## TiGeO₄ (space group I4₁md, no. 109), temperature: 300, grain: 20, mass of: Ge, mass: 47.9
Boltzmann equation in r2SCAN, with Ge's mass set to 47.9 results
relative coherence contribution to the lattice thermal conductivity at 300 K (BTE, r2SCAN, one element's mass changed): 13.39 %
Γ_4ph/Γ_total of heat-carrying phonons at 300 K (r2SCAN, BTE, mass of one element changed): 11.7 %
phonon mean free path at 50% cumulative lattice thermal conductivity at 300 K (BTE, r2SCAN, one element's mass changed): 8.3 nm
r2SCAN phonon thermal conductivity in the a direction at 300 K from Boltzmann transport theory with one element's mass artificially altered: 8.19 W m⁻¹ K⁻¹
κL along b at 300 K (r2SCAN, phonon BTE, modified mass for one element): 8.19 W m⁻¹ K⁻¹
κL along c at 300 K (r2SCAN BTE, mass of one atomic species changed): 7.67 W m⁻¹ K⁻¹

## Mg₂GaAsN₄ (space group Pmn2₁, no. 31), temperature: 300, grain: 20, mass of: As, mass: 31.0
Boltzmann equation in r2SCAN, with As's mass set to 31 results
relative coherence contribution to the lattice thermal conductivity at 300 K (BTE, r2SCAN, one element's mass changed): 0.41 %
Γ_4ph/Γ_total of heat-carrying phonons at 300 K (r2SCAN, BTE, mass of one element changed): 2.0 %
phonon mean free path at 50% cumulative lattice thermal conductivity at 300 K (BTE, r2SCAN, one element's mass changed): 234.6 nm
r2SCAN phonon thermal conductivity in the a direction at 300 K from Boltzmann transport theory with one element's mass artificially altered: 56.22 W m⁻¹ K⁻¹
κL along b at 300 K (r2SCAN, phonon BTE, modified mass for one element): 39.18 W m⁻¹ K⁻¹
κL along c at 300 K (r2SCAN BTE, mass of one atomic species changed): 56.78 W m⁻¹ K⁻¹

## Mg₃SiO₅ (space group P6₃mc, no. 186), temperature: 300, mass of: Mg, mass: 40.1
Boltzmann equation in r2SCAN, with Mg's mass set to 40.1 results
relative coherence contribution to the lattice thermal conductivity at 300 K (BTE, r2SCAN, one element's mass changed): 38.72 %
Γ_4ph/Γ_total of heat-carrying phonons at 300 K (r2SCAN, BTE, mass of one element changed): 13.7 %
phonon mean free path at 50% cumulative lattice thermal conductivity at 300 K (BTE, r2SCAN, one element's mass changed): 2.2 nm
r2SCAN phonon thermal conductivity in the a direction at 300 K from Boltzmann transport theory with one element's mass artificially altered: 1.61 W m⁻¹ K⁻¹
κL along b at 300 K (r2SCAN, phonon BTE, modified mass for one element): 1.61 W m⁻¹ K⁻¹
κL along c at 300 K (r2SCAN BTE, mass of one atomic species changed): 2.16 W m⁻¹ K⁻¹

## chalcopyrite BeGeAs₂, temperature: 300, mass of: Be, mass: 112.4
Boltzmann equation in r2SCAN+rVV10, with Be's mass set to 112.4 results
relative coherence contribution to the lattice thermal conductivity at 300 K (BTE, r2SCAN, one element's mass changed): 0.72 %
Γ_4ph/Γ_total of heat-carrying phonons at 300 K (r2SCAN, BTE, mass of one element changed): 6.5 %
phonon mean free path at 50% cumulative lattice thermal conductivity at 300 K (BTE, r2SCAN, one element's mass changed): 459.3 nm
r2SCAN phonon thermal conductivity in the a direction at 300 K from Boltzmann transport theory with one element's mass artificially altered: 29.35 W m⁻¹ K⁻¹
κL along b at 300 K (r2SCAN, phonon BTE, modified mass for one element): 29.35 W m⁻¹ K⁻¹
κL along c at 300 K (r2SCAN BTE, mass of one atomic species changed): 28.07 W m⁻¹ K⁻¹

## chalcopyrite CuGaTe2 (space group I-42d), temperature: 300, mass of: Ga, mass: 27.0
Boltzmann equation in r2SCAN, with Ga's mass set to 27 results
relative coherence contribution to the lattice thermal conductivity at 300 K (BTE, r2SCAN, one element's mass changed): 1.22 %
Γ_4ph/Γ_total of heat-carrying phonons at 300 K (r2SCAN, BTE, mass of one element changed): 15.4 %
phonon mean free path at 50% cumulative lattice thermal conductivity at 300 K (BTE, r2SCAN, one element's mass changed): 146.8 nm
r2SCAN phonon thermal conductivity in the a direction at 300 K from Boltzmann transport theory with one element's mass artificially altered: 11.06 W m⁻¹ K⁻¹
κL along b at 300 K (r2SCAN, phonon BTE, modified mass for one element): 11.06 W m⁻¹ K⁻¹
κL along c at 300 K (r2SCAN BTE, mass of one atomic species changed): 10.49 W m⁻¹ K⁻¹

## MgAlSiP₃ (space group C222, no. 21), temperature: 300, mass of: Si, mass: 72.6
Boltzmann equation in r2SCAN, with Si's mass set to 72.6 results
relative coherence contribution to the lattice thermal conductivity at 300 K (BTE, r2SCAN, one element's mass changed): 0.59 %
Γ_4ph/Γ_total of heat-carrying phonons at 300 K (r2SCAN, BTE, mass of one element changed): 5.7 %
phonon mean free path at 50% cumulative lattice thermal conductivity at 300 K (BTE, r2SCAN, one element's mass changed): 212.3 nm
r2SCAN phonon thermal conductivity in the a direction at 300 K from Boltzmann transport theory with one element's mass artificially altered: 24.73 W m⁻¹ K⁻¹
κL along b at 300 K (r2SCAN, phonon BTE, modified mass for one element): 31.69 W m⁻¹ K⁻¹
κL along c at 300 K (r2SCAN BTE, mass of one atomic species changed): 26.02 W m⁻¹ K⁻¹